Computed values

* SrPbS2 [R-3m]: r²SCAN theoretical energy band gap 2.2 eV
* BaSrPt [F-43m]: r²SCAN lowest of the three principal plasma energies 1.96 eV, fraction of incident solar radiation absorbed by a flat surface 46 %, localised surface plasmon Q factor (−ε1/ε2) for 633 nm light 1.22, reflectance (633 nm) 68 %, visible light transmittance of a film 10 nm thick 67 %, polarised reflectance contrast ΔR at 633 nm 0 points
* InAlTeO6 [P312]: DFT-LDA formation energy from the elements -2.1 eV/atom
* RbMn4AsSe3 [Cm]: r²SCAN+rVV10 largest atomic magnetic moment 4.21 μ_B, magnetisation μ0M 0.00 T, energy gain of the FM state over the most stable alternative spin configuration -195 meV per magnetic atom
* antifluorite Na2O, -2% uniaxial strain along [001]: optB88-vdW me* 0.34 mₑ
* cubic LuH2: GGA-PBEsol bulk modulus B0 98 GPa
* Sr4In2N [I41/amd]: r²SCAN+rVV10 net magnetic moment μ 0.0 Bohr magnetons per atom
* ordered Hf0.5Zr0.5N [P4/mmm]: r²SCAN lowest ω_opt(Γ) (< 0 if imaginary) 175.3 cm^-1, 300 K lattice-scattering resistivity in the basal plane 15.15 μΩ-cm, c-axis resistivity due to electron-phonon scattering at 300 K 14.91 μΩ-cm, EPC constant λ 0.894, electron mean free path at 300 K 4.554 nm
* Zn3Sb4O6F6 [I-43m]: r²SCAN ρ 5.45 g/cm3, signed distance to the hull of all other phases (positive above) -12 meV per atom, E_coh per atom 3.92 eV/atom
* CuGaSTe [Pm], sheet, 2 layers: PBE+D3(BJ) energy of cleavage 0.2 J/m²
* W6OsGa [Pm-3]: r²SCAN ρ 18.24 g/cm3, E_coh per atom 7.26 eV/atom, total density of states (TDOS) at EF 1.03 per eV per atom
* alpha-NaN3: PET-OMat-S (machine-learned potential) ΔE (vs. R-3m phase) -0.51 meV per atom